DFT (LDA) predicts that CrSb2Se6 (No. 146) (remark: doubtful: it includes the strain energy of another functional's geometry) has a formation energy of -0.11 eV atom⁻¹.
DFT-r2SCAN gives PdNbS2 (No. 194) (remark: metallic, and in good metals electrons carry most of the heat) a ratio of bulk to shear moduli (K/G) of 2.44, a P-wave velocity V_P of 5.38 km s⁻¹, a v_t of 2.77 km s⁻¹, an average sound velocity of 3.10 km s⁻¹, a θ_Debye of 352 K and a minimal lattice thermal conductivity (k_min) of 0.89 W m⁻¹ K⁻¹.
DFT-r2SCAN gives Al2NbHf3 (No. 164) a theoretical bandgap energy of 0.00 eV.
DFT-PBEsol predicts that a neutral Zn vacancy (site 3 of 4) in Zn4HgCdS6 (No. 156) (cell size N_atoms = 36) has a theoretical largest gap near E_F of 1.066 eV and a theoretical ε(lowest unoccupied) − ε(highest occupied) of 0.000 eV.
DFT-r2SCAN predicts that Au2Ag2Mg (No. 12) has a Mg–Au nearest-neighbor distance of 2.85 Å and a closest Ag–Ag contact distance of 2.87 Å.
HSE06 + SOC gives p-type conduction in Sb2S3 (No. 12) a S (600 K, doping 1e+18 cm⁻³) of 628 μV/K, a S (600 K, doping 1e+19 cm⁻³) of 431 μV/K, a S (600 K, doping 1e+20 cm⁻³) of 240 μV/K and a S (600 K, doping 1e+21 cm⁻³) of 94 μV/K.
r2SCAN with HSE06 band edges predicts that a Dy vacancy in rhombohedral DyOF (remark: 4f levels left out) has an E_c − ε(3+/2+) of 6.07 eV, an ε(2+/+) − E_v of 1.02 eV, an E_c − ε(2+/+) of 5.64 eV, an ε(+/0) − E_v of 1.84 eV and an E_c − ε(+/0) of 4.82 eV.
DFT-r2SCAN gives the 155Gd Mössbauer parameters of Sn3Gd5O (No. 140) an average Mössbauer isomer shift (IS) referenced to a source in a matrix of SmPd3 of 0.46 mm/s.
r2SCAN+rVV10 gives cubic SrZrO3(110) covered by tetragonal Mo3B2(201) (remark: this method failed a lab check: work of separation) a work of separation per unit area of 2.17 J/m2.
vdW-DF gives Pb3SiC6 (R3m) (remark: doubtful: it includes the strain energy of another functional's geometry) a formation energy of 1.51 eV atom⁻¹.
r2SCAN+rVV10 predicts that C4H8Br2CdN8 (No. 14) has an E_hull of 95 meV per atom, an E_coh of 4.27 eV atom⁻¹ and a ρ of 2.66 g/cm^3.
DFT-HSE06 gives MoSi4C5 (P3m1) a density of states within about 0.2 eV of the Fermi energy of 0.097 states/eV per atom.